Q: What does r2SCAN with HSE06 band edges give for Be vacancy in Zn2BeO3 (Imm2) (in the growth that favours it most)?
A: The formation energy (charge -1, Fermi level at VBM) is 4.94 eV and the formation energy (charge -2, Fermi level at VBM) is 6.79 eV.

Task: estimate the DFT-r2SCAN result for triclinic Li7Nb12O24 (#2) (remark: metallic, and in good metals electrons carry most of the heat).
Answer: Pugh's ratio B/G 1.73, speed of longitudinal sound waves 6.33 km/s, shear-wave speed c_s 3.62 km/s, mean acoustic wave velocity 4.02 km/s, Θ_D 540 K and minimum lattice contribution to the thermal conductivity 1.5 W m⁻¹ K⁻¹

Task: estimate the PET-OMAD-S (machine-learned potential) result for hexagonal LuCuGe (#194) (fixed LuCuSi cell).
Answer: softest optical mode frequency at q = 0 (negative if unstable) -84.15 cm^-1

Task: estimate the BEEF-vdW result for monoclinic Sr4Cu2Al3(110) surface (#12) (thickness t = 15.5 Å).
Answer: calculated bandgap 0.00 eV